compound & symmetry & method & result \\
\hline
VHg5Ag2 & I4/mmm & DFT-r2SCAN & volume of the unit cell 321.3 Å³; number of formula units Z 2 \\
NiPd2Sc6Zn3 & Cmmm, orthorhombic & DFT-r2SCAN & cell volume 427.0 Å³; number of formula units Z 2 \\
B7P8Sc & Pmm2, orthorhombic & r2SCAN+D3(BJ) & unit cell volume 264.9 Å³; number of formula units Z 1 \\
delta-H2Ti & - & MACE-MPA-0 (machine-learned potential) & unit cell volume (Z = 4) 85.09 Å³; volume per atom 7.091 Å³ \\
Ge2SiTi3W3 & P-62m, hexagonal & DFT-HSE06 & volume of the conventional unit cell 137.7 Å³; number of formula units Z 1 \\
InMn2Nd2 & P4/mbm, tetragonal & DFT-PBE & volume of the conventional unit cell 237.6 Å³; number of atoms in the cell 10 \\
Cd2SeTe & P-4m2 & PET-MAD-S 1.6 (machine-learned potential) & cell volume V 128.0 Å³; number of formula units Z 1 \\
CoHf3Ni2Si3 & P3m1, trigonal & DFT-r2SCAN & conventional cell volume (Z = 1) 145.5 Å³; volume per atom 16.17 Å³ \\
Ag2MgS4Sn & P-42m, tetragonal & r2SCAN0 & unit cell volume (8 atoms) 189.6 Å³; volume per atom 23.70 Å³ \\
Ge4Si3Sn & Cm, monoclinic & GFN1-xTB (tight binding) & volume of the conventional unit cell 386.1 Å³; number of formula units Z 2; volume per atom 24.13 Å³ \\
AgPdAu6 & I4/mmm & MS0 & unit cell volume (16 atoms) 263.4 Å³ \\
CaGdPd6 & Pmma, orthorhombic & DFT-r2SCAN & cell volume (16 atoms) 276.5 Å³ \\
MgHg4Cd3 & I4/mmm & DFT-r2SCAN & cell volume V (16 atoms) 360.2 Å³ \\
Al2LaO6Sc & P-3m1, trigonal & DFT-r2SCAN & conventional cell volume 118.4 Å³; number of atoms in the cell 10; volume per atom 11.84 Å³ \\
Cd3ZnS4 & Cm & Stillinger-Weber (force field) & volume of the unit cell 751.4 Å³; number of atoms in the cell 32 \\
As2BaBeSr & Cmc21, orthorhombic & DFT-PBEsol & unit cell volume (Z = 4) 555.4 Å³ \\
N5TiW4 & P-6m2, hexagonal & DFT-PBEsol & cell volume (10 atoms) 99.23 Å³ \\
Al3Ce3CuGa2 & P-62m, hexagonal & DFT-PBE & conventional cell volume 191.1 Å³; number of atoms in the cell 9 \\
Cu4Ge4La3 & Immm, orthorhombic & DFT-r2SCAN & conventional cell volume 445.1 Å³; number of atoms in the cell 22 \\
GaS & P-6m2 & r2SCAN+D3(BJ) & unit cell volume (8 atoms) 171.5 Å³ \\
Cd6HgSe3Te4 & R3m & DFT-HSE06 & cell volume V (hexagonal axes) 1368 Å³; number of atoms in the cell 42 \\
FHOZn & Pmn21, orthorhombic & DFT-PBEsol & unit cell volume (8 atoms) 71.71 Å³ \\
TiTaH4 & P4/mmm & DFT-r2SCAN & unit cell volume (Z = 1) 44.28 Å³ \\
Ag3Cl8In & C2/m, monoclinic & r2SCAN+rVV10 & unit cell volume (24 atoms) 577.4 Å³; volume per atom 24.06 Å³ \\
HfNbN2 & P63/mmc & DFT-PBEsol & unit cell volume 87.37 Å³; number of formula units Z 2 \\
Ge2W & Pnma, orthorhombic & DFT-PBEsol & unit cell volume 186.9 Å³; number of atoms in the cell 12 \\
chalcopyrite CuGaSe2 & - & PBEsol, at 300 K with vibrations, on the crystal relaxed again in that & unit cell volume (Z = 4) 346.7 Å³ \\
Cl6GeK2Zn & R3, rhombohedral & DFT-HSE06 & volume of the unit cell (hexagonal axes, Z = 3) 1023 Å³ \\
CuIn2YZn & I4mm, tetragonal & DFT-PBEsol & volume of the unit cell (Z = 2) 199.6 Å³ \\
CMo4P & I422, tetragonal & r2SCAN+rVV10 & cell volume (12 atoms) 154.7 Å³ \\
InPd & C2/m, monoclinic & DFT-r2SCAN & unit cell volume 373.5 Å³; number of formula units Z 10 \\
Ag2Br4KRb5 & C2/m, monoclinic & PET-MAD-S 1.6 (machine-learned potential) & conventional cell volume 1015 Å³; number of atoms in the cell 24 \\